Q: What does r2SCAN meta-GGA give for Hf2Lu2N3 (#166)?
A: The unit cell volume (hexagonal axes, 21 atoms) is 297.6 Å³.

Task: estimate the PET-OMat-S (machine-learned potential) result for Cs2KBP2 (#139).
Answer: volume of the conventional unit cell 486.0 Å³ and number of atoms in the cell 12

Task: estimate the r2SCAN meta-GGA result for VZr6HfN8 (#10) (remark: doubtful).
Answer: conventional cell volume (16 atoms) 187.5 Å³ and volume per atom 11.72 Å³

Task: estimate the r2SCAN meta-GGA result for PbGe (#216).
Answer: unit cell volume 253.6 Å³, number of formula units Z 4 and volume per atom 31.70 Å³